Simulation summary

formula, space group, theory, unit-cell volume [Å³], number of formula units Z
K2MnO2, Ibam, PBE, 350.4, 4